Task: estimate the r2SCAN meta-GGA result for ScFeSi (space group Pnma).
Answer: density 4.62 g/cm^3, ΔE vs. competing phases -5 meV atom⁻¹, atomization energy per atom 5.06 eV per atom and density of states at the Fermi energy 0.62 per eV per atom

Q: What does r²SCAN+U give for NiFe3O6 (space group P1)?
A: The density is 5.39 g/cm^3.

Q: What does r²SCAN+U give for Mn₃OF₅ (space group C2/m)?
A: The density is 4.07 g/cm^3 and the ΔE vs. competing phases is 21 meV atom⁻¹.

Task: estimate the r²SCAN+rVV10 result for RbBiCdTe₃ (space group Cmcm).
Answer: density 6.13 g/cm^3, ΔE vs. competing phases -3 meV atom⁻¹ and atomization energy per atom 2.70 eV per atom